First-principles data

InGa3Sb4 in Cm was studied in hybrid DFT (HSE06), where its unit cell volume equals 486.6 Å³, its number of formula units Z equals 2 and its volume per atom equals 30.41 Å³.